Calculated properties

Compound  Space group  Theory  Result
WS3  P4/mbm  GGA-PBEsol  conventional cell volume 504.3 Å³; number of atoms in the cell 16
AlWV  Cmcm, no. 63  PET-OMat-S (machine-learned potential)  conventional cell volume (Z = 4) 177.7 Å³
Fe6Ga2N  P4/mmm  r²SCAN  unit cell volume (Z = 1) 104.0 Å³
Cu2LaBaO5  P4/mmm, no. 123  GGA-PBEsol  volume of the conventional unit cell (Z = 1) 115.6 Å³
In3GaP2As2  Cm  GGA-PBEsol  unit-cell volume 405.8 Å³; number of formula units Z 2
SrGeH6  Fm-3m  HSE06  cell volume V 522.7 Å³; number of formula units Z 4
Ti2ZrN  C2/m, no. 12  HSE06  unit cell volume (Z = 2) 119.9 Å³
Hf26N35  C2/m, no. 12  r²SCAN  unit-cell volume 1587 Å³; number of atoms in the cell 122